crystal & space group & case & functional & remark & result \\
\hline
NbPdPt & I4mm & - & r2SCAN+rVV10 & - & electronic density of states near the Fermi level (within about 0.2 eV) 0.471 states/eV per atom; average electron speed at the Fermi level 4.570 10⁵ m/s \\
ZrAuSn$_2$ & P4/mmm & on the lattice of ZrAuGe2 & TM & - & electronic density of states near the Fermi level (within about 0.2 eV) 0.478 states/eV per atom \\
Pt4Zr4CN & C2/m & - & optPBE-vdW & - & electronic density of states near the Fermi level (within about 0.2 eV) 0.895 states/eV per atom \\
NiAgGa$_4$ & P4/mmm & - & DFT (PBEsol) & - & electronic density of states near the Fermi level (within about 0.2 eV) 0.353 states/eV per atom \\
LaCuGe & P-6m2 & - & optPBE-vdW & - & electronic density of states near the Fermi level (within about 0.2 eV) 0.619 states/eV per atom; average electron speed at the Fermi level 2.497 10⁵ m/s \\
CsCl-type TiAu & - & - & DFT (PBEsol) & doubtful & electronic density of states near the Fermi level (within about 0.2 eV) 1.344 states/eV per atom \\
WNi$_7$ & P$\bar{6}$m2 & +3% uniaxial strain along [1-100] & DFT (LDA) & - & electronic density of states near the Fermi level (within about 0.2 eV) 1.055 states/eV per atom \\
PdCu$_4$Ag & F$\bar{4}$3m & - & WC & - & electronic density of states near the Fermi level (within about 0.2 eV) 0.408 states/eV per atom \\